DFT results

FeTaSb (space group Pnma)
functional: r²SCAN
formation energy from the elements: 0.16 eV atom⁻¹

Ba₄GeTe₂ (space group I4̄2d)
functional: r²SCAN
formation energy from the elements: -1.47 eV atom⁻¹

PtCoSi₄ (space group P4/mmm)
functional: PET-OMat-S (machine-learned potential)
formation energy from the elements: -0.46 eV atom⁻¹

Al₃RuNi₂ (space group P3̄m1)
functional: PBEsol
formation energy from the elements: -0.66 eV atom⁻¹

TaSF3 (space group Immm)
functional: r2SCAN+rVV10
formation energy from the elements: -2.60 eV atom⁻¹

NbGaBa₂O₆ (space group Fm3̄m)
functional: r2SCANh
formation energy from the elements: -2.96 eV atom⁻¹

Na3CuO2 (space group Ibam)
functional: r²SCAN
formation energy from the elements: -1.23 eV atom⁻¹

InPb₂LiSe₄ (space group C2/m)
functional: r2SCAN+rVV10
formation energy from the elements: -0.80 eV atom⁻¹

GaAlCdS₄ (space group I4̄)
functional: r²SCAN
remark: doubtful: it includes the strain energy of another functional's geometry
formation energy from the elements: -1.02 eV atom⁻¹

CsInBr3 (space group P-3m1)
functional: r2SCAN+rVV10
formation energy from the elements: -1.38 eV atom⁻¹

TaEuBa₂O₆ (space group I4/m)
functional: r²SCAN
formation energy from the elements: -3.27 eV atom⁻¹

AlCaSiN₃ (space group Cc)
functional: r²SCAN
formation energy from the elements: -1.53 eV atom⁻¹

Y₂SiBr (space group P6₃/mmc)
functional: r²SCAN
formation energy from the elements: -1.20 eV atom⁻¹

MgAs₂O₄ (space group P2₁)
functional: PBE
formation energy from the elements: -1.66 eV atom⁻¹

AlPS4 (space group P222)
functional: optB86b-vdW
formation energy from the elements: -0.58 eV atom⁻¹

Au₂NaRb (space group I4/mcm)
functional: r2SCAN+rVV10
formation energy from the elements: -0.12 eV atom⁻¹